Simulation summary

Q: What does SevenNet-0 (machine-learned potential) give for AlSbF6 [C2/m]?
A: The unit cell volume (16 atoms) is 250.2 Å³.

Task: estimate the PET-MAD-S 1.6 (machine-learned potential) result for HfRh2Zn [P4/mmm].
Answer: unit cell volume (4 atoms) 60.03 Å³